First-principles data

According to r2SCAN+rVV10, CaZnAsI (space group R-3m) has an energy above hull of 20 meV/atom, a cohesive energy of 3.28 eV/atom, a density of 4.70 g/cm³ and a formation energy with spin-orbit coupling of -1.167 eV/atom.
According to r2SCAN+rVV10, Li2AgPuCl8 (space group P-1) has an energy above hull of 47 meV/atom, a cohesive energy of 3.42 eV/atom, a density of 3.81 g/cm³ and a formation energy with spin-orbit coupling of -1.711 eV/atom.
At the r²SCAN level, CsAsO3 (space group P21/c) shows an energy above hull of 0.0 meV/atom, a cohesive energy of 4.09 eV/atom and a density of 4.15 g/cm³.
At the r2SCAN+rVV10 level, Na3YPu2Se6 (space group C2/m) shows an energy above hull of 0.0 meV/atom, a cohesive energy of 4.45 eV/atom, a density of 5.96 g/cm³ and a formation energy with spin-orbit coupling of -1.826 eV/atom.
At the r2SCAN+rVV10 level, Cs3BiO4 (space group Imm2) shows an energy above hull of 62 meV/atom, a cohesive energy of 3.44 eV/atom, a density of 5.26 g/cm³ and a formation energy with spin-orbit coupling of -1.356 eV/atom.
According to r²SCAN, RbIF2 (space group R-3m) has an energy above hull of 25 meV/atom, a cohesive energy of 2.93 eV/atom, a density of 3.61 g/cm³ and a formation energy with spin-orbit coupling of -1.989 eV/atom.
According to r2SCAN+U, InPuCl4 (space group C2/c) has an energy above hull of 39 meV/atom and a density of 4.31 g/cm³.
According to r2SCAN+rVV10, Rb7O2BrCl2 (space group Imm2) has an energy above hull of 78 meV/atom, a cohesive energy of 2.89 eV/atom and a density of 3.20 g/cm³.